Simulation summary

According to BEEF-vdW, the In$_{\mathrm{Ag}}$ defect in Ag$_2$Mg$_9$Sr (P6/mmm) (1/12 substitution) has a DOS within ~0.4 eV of E$_F$ of 0.399 states/eV per atom.

At the optB88-vdW level, Al$_5$Mn$_3$ (Cmmm) shows a DOS within ~0.4 eV of E$_F$ of 0.547 states/eV per atom and a max. atomic spin moment m$_s$ of 2.398 Bohr magnetons.

According to HSE, the v$_{\mathrm{Ti}}^{0}$ defect in RuTiK$_2$O$_6$ (Fm$\bar{3}$m) (simulation box of 40 atoms) has a DOS within ~0.4 eV of E$_F$ of 0.177 states/eV per atom.

At the r²SCAN level, the v$_{\mathrm{Al}}^{0}$ defect in AlW$_6$Ta (P4/mmm) (simulation box of 32 atoms) shows a DOS within ~0.4 eV of E$_F$ of 0.676 states/eV per atom.

According to r²SCAN, the Sb$_{\mathrm{Ni}}$ defect (site 1 of 2) in Ni$_3$GeS$_4$ (I$\bar{4}$2m) (1/12 substitution) has a DOS within ~0.4 eV of E$_F$ of 0.690 states/eV per atom.

According to OFR2, ordered Mg$_{2.5}$Cd$_{0.5}$Pt$_2$Au (I4/mmm) (10 GPa) has a DOS within ~0.4 eV of E$_F$ of 0.230 states/eV per atom.

According to LDA, SnAgCuBeTe$_4$ (I$\bar{4}$) has a DOS within ~0.4 eV of E$_F$ of 0.275 states/eV per atom.

According to rev-vdW-DF2, Nb$_5$TaN$_6$ (P$\bar{6}$2m) has a DOS within ~0.4 eV of E$_F$ of 0.210 states/eV per atom.

According to rev-vdW-DF2, NbSe2 (P63mc) (+1% uniaxial strain along [11-20], other dimensions held) has a DOS within ~0.4 eV of E$_F$ of 0.748 states/eV per atom, an energy difference ΔE with respect to the unstrained lattice of 0.841 meV/atom and an applied uniaxial stress (σ > 0 for tension) of 1.388 GPa.

According to vdW-DF, Bi$_2$Cu$_4$Ni$_5$Sb (P3m1) (lattice parameters set to Ni$_5$Cu$_4$Sn$_2$Sb values) has a DOS within ~0.4 eV of E$_F$ of 0.508 states/eV per atom.

At the r²SCAN level, Cu$_5$Sc (F$\bar{4}$3m) shows a DOS within ~0.4 eV of E$_F$ of 0.501 states/eV per atom.

At the AM05 level, Sc$_5$As$_3$ (P6$_3$/mcm) shows a DOS within ~0.4 eV of E$_F$ of 0.757 states/eV per atom.

At the r²SCAN level, ScZr3Cu4 (I4/mmm) (I4/mmm order with 50% unlike pairs) shows a DOS within ~0.4 eV of E$_F$ of 1.076 states/eV per atom and an E − E(P4/mmm ordering) of 8.649 meV/atom.

At the HSE level, GaNiCoTa (P$\bar{4}$2m) shows a DOS within ~0.4 eV of E$_F$ of 0.223 states/eV per atom, a spin polarisation of the electronic states near the Fermi level of -0.75 % and a max. atomic spin moment m$_s$ of 1.661 Bohr magnetons.

At the HSE level, Y3Ni2Zn (P4/mmm) shows a DOS within ~0.4 eV of E$_F$ of 0.514 states/eV per atom.

At the WC level, a neutral Zn vacancy (4-fold site) in Sr2Pt4Zn3Al (P-4m2) (40-atom cell) shows a DOS within ~0.4 eV of E$_F$ of 0.333 states/eV per atom.